Computed values

Task: estimate the r²SCAN shifted to the HSE06 gap result for monoclinic La(OH)Se (No. 11).
Answer: refractive index in the long-wavelength limit 2.21, electronic dielectric constant 4.87, n at 589 nm 2.32, birefringence in the long-wavelength limit 0.233, Δn at 589 nm 0.292 and Abbe no. 14

Q: What does r2SCAN meta-GGA give for orthorhombic Hf3Co2Si3 (No. 63) (spin polarization neglected)?
A: The formation energy is -0.81 eV atom⁻¹.

Task: estimate the r²SCAN+rVV10 with HSE06 band edges result for the cubic zinc selenide (100)/orthorhombic AlInN2 (100) [wurtzite (11-20)] heterojunction.
Answer: valence-band offset (ZnSe minus AlInN2) 0.0168 eV and conduction-band offset (ZnSe minus AlInN2) -0.157 eV

Q: What does r2SCAN meta-GGA give for cubic Zr4Ru7P6 (No. 229)?
A: The position of the reflectivity dip is 580 nm and the reflectivity at the bottom of the spectral dip is 47 %.

Q: What does r2SCAN meta-GGA give for Ca4As2S (I-42d)?
A: The shear elastic modulus is 29 GPa and the modulus of elasticity in tension is 73 GPa.

Task: estimate the r²SCAN+rVV10 result for non-crystalline Si93N7 (mass density 2.336 g cm⁻³) (remark: a learned potential made the glass).
Answer: p -0.5 GPa

Task: estimate the r²SCAN with HSE06 band edges result for aluminum nitride (000-1) with an yttrium monoselenide overlayer (remark: this method failed its lab check).
Answer: φ_Bn 2.00 eV and φ_Bp 3.61 eV

Task: estimate the r²SCAN+rVV10 result for cubic aluminum arsenide (110) covered by C49 zirconium disilicide (021).
Answer: smallest cross-interface atomic separation 2.34 Å and interfacial dipole 0.47 eV

Task: estimate the Boltzmann equation in r²SCAN result for monoclinic Mn5O8 (No. 12).
Answer: fractional contribution of intermode tunnelling to κ_ph at T = 300 K from the phonon Boltzmann equation in r2SCAN 2.83 % and average phonon linewidth-to-frequency ratio at 300 K from the Boltzmann transport equation with r2SCAN 1.15 %

Q: What does r²SCAN+rVV10 give for rhombohedral bismuth selenide (0001) covered by cubic Nb3Pt (111)?
A: The smallest cross-interface atomic separation is 2.59 Å and the interfacial dipole is -1.78 eV.

Task: estimate the r2SCAN meta-GGA result for a-Fe71B14Cr10Co5 (remark: a learned potential made the glass).
Answer: mass density 7.39 g/cm3

Q: What does r²SCAN shifted to the HSE06 gap give for tetragonal RbAgO (No. 139)?
A: The direct absorption edge (α = 1 μm⁻¹) is 3.17 eV, the computed absorption onset relative to the band gap is 0.32 eV, the direct absorption edge (α = 10 μm⁻¹) is 4.03 eV, the coefficient of direct absorption for 589 nm light is 0.00 per μm and the theoretical maximum power conversion efficiency of a 0.5 μm thick solar cell from direct absorption is 2.4 %.